Computed values

Task: estimate the DFT (r2SCAN) result for SnAl2Ti3 (space group No. 65).
Answer: C44 106 GPa, C55 109 GPa and C66 84.8 GPa

Q: What does r2SCAN+U give for MnZnNa4O6 (space group No. 5)?
A: The mh* (3° from c*) is 1.4 m₀, the b-axis hole mass mh,b is 5.4 m₀ and the hole effective mass at 3 degrees from the crystallographic a direction is 6.6 m₀.

Task: estimate the DFT (r2SCAN) result for CuMgRbTe2 (space group No. 119) (uniaxially strained by +3% along [110]) (remark: doubtful).
Answer: harmonic average of the effective mass of holes over crystal directions 0.667 m₀

Q: What does r2SCAN+rVV10 give for Ge25As44Se31 glass (remark: a learned potential made the glass)?
A: The density is 4.656 g cm⁻³, the modulus of elasticity is 29.430 GPa, the mean coordination number ⟨r⟩ is 2.943, the mean nearest-neighbour bond distance is 2.453 angstrom and the E_form is -0.029 eV atom⁻¹.

Task: estimate the Meep, on r2SCAN result for full-Heusler AlFeCo2.
Answer: wire-grid polarizer extinction ratio at 248 nm 21.1 dB and TM transmittance of the wire-grid polarizer at 248 nm 43 %

Task: estimate the DFT (r2SCAN) result for a (010) slab of Nb5Te (space group No. 65) (slab thickness = 6.9 Å).
Answer: surface energy σ 2.91 J/m²

Task: estimate the DFT-PBEsol result for Zn4Mg2Se5Te (space group No. 8) ((100) biaxial strain, ε∥ = +2%, ε⊥ = 0).
Answer: harmonic average of the effective mass of holes over crystal directions 0.308 m₀, total energy per atom referenced to zero strain 7.167 meV/atom and half-trace of the in-plane stress tensor (compression negative) 2.367 GPa

Task: estimate the AFQMC on the volume (against r2SCAN) result for ZrLuO3F (space group No. 166).
Answer: relative change in cell volume on going from DFT to auxiliary-field QMC 0.5 %

Q: What does hybrid DFT (HSE06) give for ZnIr2Ni8 (space group No. 12)?
A: The computed VBM–CBM gap is 0.00 eV.

Q: What does hybrid DFT (HSE06) give for ordered Rb2S0.5Se0.5 (space group No. 123)?
A: The computed VBM–CBM gap is 2.77 eV.

Q: What does MGGAC give for Bi2SbTe (space group No. 166)?
A: The near-Fermi-level density of states (DOS, window half-width ≈ 0.2 eV) is 0.627 states/eV per atom and the average vF is 9.469 10⁵ m/s.

Task: estimate the r2SCAN+rVV10 result for Nb2MnS6 (space group No. 12) (T/K = 600).
Answer: cutoff frequency for 50% of the phonon heat transport in 100 nm grains 76 1/cm and cutoff frequency for 90% of the phonon heat transport in 100 nm grains 196 1/cm

Q: What does DFT (r2SCAN) give for Ti5Co4Zn (space group P4/mmm)?
A: The PDOS(EF) of titanium 3d orbitals per eV per atom of Ti is 0.87, the PDOS(EF) of cobalt 3d orbitals per eV per atom of Co is 0.23 and the PDOS(EF) of zinc 3d orbitals per eV per atom of Zn is 0.014.

Task: estimate the DFT (r2SCAN) result for Ga7NiCa2 (space group No. 115).
Answer: real part of the dielectric constant at a wavelength of 633 nm 2.7 and ε″(633 nm) 30

Task: estimate the DFT (r2SCAN) result for hexagonal TaB2 (uniaxially strained by -0.5% along [0001]).
Answer: average transverse strain 0.144 %

Task: estimate the MACE-MPA-0 (machine-learned potential) result for Zr5CdPb3 (space group P63/mcm) (+0.5% biaxial strain in the (0001) plane).
Answer: total energy per atom referenced to zero strain 0.859 meV/atom and half-trace of the in-plane stress tensor (compression negative) 1.173 GPa

Task: estimate the DFT (r2SCAN) result for TiAl2O5 (space group No. 36) (remark: signs depend on the cell's orientation).
Answer: electro-optical coefficient r51 -2.75 pm/V, electro-optical coefficient r33 -2.52 pm/V, electro-optical coefficient r42 -1.14 pm/V, electro-optical coefficient r13 -0.57 pm/V and electro-optical coefficient r23 -0.57 pm/V

Q: What does r2SCAN+rVV10 with HSE06 band edges give for Ti_V in shcherbinaite (V2O5)?
A: The zero-phonon energy for electron capture at a centre of charge 0 is 1.95 eV, the relaxation energy for electron capture in charge state 0 is 1.17 eV, the average phonon energy ⟨ħω⟩ for electron trapping at a defect of charge 0 is 72 meV, the lower limit of the Huang-Rhys parameter for electron capture at q = 0 is 16.3 and the emission maximum assuming radiative electron capture by a center of charge 0 is 0.78 eV.

Q: What does DFT (r2SCAN) give for Sc2NiIrGa4 (space group Amm2)?
A: The free-carrier plasma energy without interband screening is 4.17 eV, the minimum unscreened plasma energy over polarizations is 3.46 eV, the lowest plasmon frequency is 15.65 eV, the plasmonic quality factor −ε1/ε2 at 633 nm is 0.00, the total solar absorptance of an opaque surface is 44 % and the luminous transmittance T_lum for a 10 nm thin film is 27 %.

Task: estimate the r2SCAN+rVV10 result for Ca9Sb2Te6 (space group No. 162).
Answer: heat of formation -1.64 eV atom⁻¹

Task: estimate the DFT (r2SCAN) result for Cu4CaGe2 (space group No. 166).
Answer: absorptive part of the interband relative permittivity at 0.5 eV 33, absorptive part of the interband relative permittivity at 0.75 eV 29, absorptive part of the interband relative permittivity at 1 eV 28, absorptive part of the interband relative permittivity at 1.25 eV 27, absorptive part of the interband relative permittivity at 1.5 eV 21 and absorptive part of the interband relative permittivity at 2 eV 12

Q: What does r2SCAN+rVV10 give for Sb4Te2S (space group No. 166)?
A: The volume-normalized absorption cross section of a small nanosphere in water (400–700 nm) is 7.3 μm²/μm³ and the volume-normalized absorption cross section of a small nanosphere in water (700–1350 nm) is 2.0 μm²/μm³.

Task: estimate the r2SCAN+rVV10 result for AgK3Rb2P2 (space group No. 194).
Answer: E above hull 25 meV/atom, atomization energy per atom 2.20 eV atom⁻¹ and density 2.81 g cm⁻³

Q: What does DFT (r2SCAN) give for ordered Hf0.5Zr0.5TiP (space group No. 107)?
A: The maximum ρλ over the transport axes is 52.4 ×10⁻¹⁶ Ω m².